Formula & Space group & Case & Theory & Remark & Result \\
\hline
Mg$_5$Ir$_2$AgIn$_2$ & No. 127 & - & r²SCAN & - & DOS at E$_F$ with SOC 0.28 per eV per atom \\
Sr2Pd6InSb & C2/m & - & r²SCAN & - & cell volume per atom 22.7 Å³/atom \\
phenakite-type Li$_2$SeO$_4$ & - & - & HSE & - & computed minimum direct band gap 6.33 eV; computed E$_g$ (with SOC) 6.27 eV \\
CrIr & No. 187 & (11-20) surface, 6.6 Å film & PET-OMat-S (machine-learned potential) & - & γ$_{surf}$ 2.88 J m-2 \\
K2ScRuO6 & Fm-3m & - & MACE-MPA-0 (machine-learned potential) & - & G$_H$ 65.06 GPa; isotropic Young's modulus in the Voigt–Reuss–Hill (VRH) scheme 166.0 GPa; elastic stiffness c11 238.7 GPa; elastic stiffness c12 65.69 GPa; elastic stiffness c44 53.70 GPa; ν$_H$ 0.276 \\
Zr$_{48}$GeSi$_{15}$ & No. 1 & - & r²SCAN & - & mass density 6.11 g/cm³; E$_{hull}$ (compound itself excluded from the hull) 23 meV atom⁻¹; cohesive energy 6.02 eV per atom; N(E$_F$) 1.01 per eV per atom \\
TlAlMo$_2$O$_8$ & No. 164 & hole-type charge carriers & r²SCAN with spin–orbit coupling & - & 900 K Seebeck coefficient when doped to 1e+18 carriers per cubic centimeter 867 μV K⁻¹; 900 K Seebeck coefficient when doped to 1e+19 carriers per cubic centimeter 669 μV K⁻¹; 900 K Seebeck coefficient when doped to 1e+20 carriers per cubic centimeter 471 μV K⁻¹; 900 K Seebeck coefficient when doped to 1e+21 carriers per cubic centimeter 276 μV K⁻¹ \\
Ra$_2$Cu$_2$VF$_{12}$ & No. 2 & - & r²SCAN+U & the magnetic order is undecided & largest atomic magnetic moment 0.79 Bohr magnetons; volume magnetization μ$_{0M}$ 0.05 T; E(lowest non-FM order) − E(FM) -5 meV per magnetic atom \\
Zn$_7$Al$_5$ & No. 12 & - & r²SCAN & - & L* (CIELAB colour) 95; CIELAB a* (+ red, − green) 0.00; yellowness (b*) 0.00; CIELAB chroma C* 1 \\
Zn2WO5 & P21212 & - & r²SCAN & - & computed bandgap energy 2.53 eV \\
Sr$_2$CaBiO$_6$ & No. 14 & - & r²SCAN & - & cell volume per atom 15.1 Å³/atom \\
RhSi$_3$P$_3$ & No. 4 & - & r²SCAN & - & 44 component of the elastic stiffness tensor in Voigt notation 78.3 GPa; 55 component of the elastic stiffness tensor in Voigt notation 97.3 GPa; 66 component of the elastic stiffness tensor in Voigt notation 63.7 GPa; 15 component of the elastic stiffness tensor in Voigt notation -2.3 GPa; 25 component of the elastic stiffness tensor in Voigt notation -2.6 GPa; 35 component of the elastic stiffness tensor in Voigt notation -1.0 GPa \\
YPdAl2 & Cmcm & - & r²SCAN & - & intensity reflection coefficient at 450 nm 53 %; intensity reflection coefficient at 550 nm 53 %; intensity reflection coefficient at 633 nm 58 %; intensity reflection coefficient at 650 nm 59 % \\
Ra$_4$CaSe$_5$ & No. 166 & - & r²SCAN+rVV10 & - & E_above_hull 42 meV atom⁻¹; cohesive energy 4.47 eV per atom; mass density 6.10 g/cm³; formation energy per atom including spin-orbit coupling -2.227 eV per atom \\
Y$_2$RuAlC & No. 123 & - & r²SCAN & - & orbital-resolved DOS at E$_F$ for Y 4d (eV⁻¹ per Y atom) 0.40; orbital-resolved DOS at E$_F$ for Ru 4d (eV⁻¹ per Ru atom) 0.73; orbital-resolved DOS at E$_F$ for Al 3p (eV⁻¹ per Al atom) 0.38; orbital-resolved DOS at E$_F$ for C 2p (eV⁻¹ per C atom) 0.17 \\
Y$_4$CoAu & No. 2 & - & r²SCAN & - & orbital-resolved DOS at E$_F$ for Y 4d (eV⁻¹ per Y atom) 0.75; orbital-resolved DOS at E$_F$ for Co 3d (eV⁻¹ per Co atom) 0.35; orbital-resolved DOS at E$_F$ for Au 5d (eV⁻¹ per Au atom) 0.068 \\
CrVS3 & R-3 & - & r²SCAN & - & Curie–Weiss temperature 129 K \\
AgIn$_3$P$_2$Se$_2$ & No. 115 & (001) surface, half a layer of Ag termination above Se & r²SCAN+rVV10 & - & γ$_{surf}$ 0.33 J m-2 \\
YCuBC & No. 129 & - & r²SCAN & - & reflectance trough wavelength 520 nm; reflectance at the local minimum of the reflection spectrum 38 % \\
orthorhombic MgSiN$_2$ & No. 33 & nitrogen vacancy defect (Vac$_\text{N}$), site 4a at 0.11 0.16 0.42 & HSE & - & (0/−) acceptor level above the valence band 4.19 eV; (0/−) acceptor level below the conduction band 1.34 eV; (−/2−) double acceptor level above the valence band 5.52 eV; (−/2−) double acceptor level below the conduction band 0.01 eV \\
bazirite (BaZrSi$_3$O$_9$) & - & pair of Si_Zr and Zr_Si antisite defects, charge: 0 & r²SCAN & - & site-exchange energy for two neighboring atoms 3.03 eV \\
CrZn$_3$P$_4$ & No. 29 & - & r²SCAN+rVV10 & - & largest atomic magnetic moment 2.76 Bohr magnetons; volume magnetization μ$_{0M}$ 0.00 T; Fermi-level spin polarization magnitude 0.00 %; E(lowest non-FM order) − E(FM) -122 meV per magnetic atom \\
MoSe$_2$ monolayer contacted by Tl(10-10) & - & - & r²SCAN+rVV10 with HSE06 band edges & this method failed a lab check: a barrier's change between two contacts, against spectra & electron barrier height 0.398 eV; hole barrier height 1.408 eV \\
LaMo$_2$SbO$_9$ & No. 15 & - & HSE & - & computed minimum direct band gap 4.37 eV \\
Ca3Fe3(AsO4)4 & P21/c & - & r²SCAN+U shifted to the HSE06 gap & - & lowest photon energy with direct absorption coefficient α$_{dir}$ ≥ 1 μm⁻¹ 3.99 eV; computed absorption onset energy minus bandgap 0.93 eV; lowest photon energy with direct absorption coefficient α$_{dir}$ ≥ 10 μm⁻¹ 5.75 eV; direct absorption coefficient at 589 nm 0.00 per μm; η$_{max}$ of an ideal 0.5 μm thick solar cell (direct transitions only) 0.2 % \\
Sr$_4$TiRuO$_8$ & No. 65 & - & r²SCAN & - & T$_N$ 5.1 K; mean-field ordering temperature 7.0 K; Curie–Weiss temperature -5.1 K; bandwidth of spin-wave excitations 2.5 meV; maximum spin wave speed c$_{max}$ 1.5 km/s; spin-wave velocity along the slowest direction 0.75 km/s \\
C$_5$H$_4$CdN$_2$O$_5$ & No. 14 & - & r²SCAN+rVV10 & - & number of 4d electrons per cadmium atom in filled states 10; VBM-referenced center of mass of the occupied Cd 4d partial DOS -6.37 eV; number of 2p electrons per carbon atom in filled states 2.3; VBM-referenced center of mass of the occupied C 2p partial DOS -5.72 eV; number of 2p electrons per oxygen atom in filled states 4.8; VBM-referenced center of mass of the occupied O 2p partial DOS -3.36 eV \\
InSeO3F & #11 & - & SevenNet-l3i5 (machine-learned potential) & - & formation energy per atom -1.41 eV per atom \\
ScFe2Ga & I4/mmm & - & r²SCAN & - & modulus of rigidity 47 GPa; modulus of elasticity 122 GPa \\
NaInGeO4 & I-4 & - & GGA-PBEsol & - & cell volume per atom 16.2 Å³/atom \\
BaPd$_2$Zn & No. 59 & - & SevenNet-l3i5 (machine-learned potential) & without LO-TO splitting & maximum zone-center phonon frequency (no LO-TO splitting) 225 1/cm \\
Cr$_4$Pd & No. 87 & double counting: fixed, bands: pbesol, kelvin: 600 & PBEsol+DMFT at 600 K with a fixed double counting & - & DMFT magnetic-ion character of the band-edge states (lesser of the two edge values, 0 if there is no gap or a broad band defines it) 0.00 % \\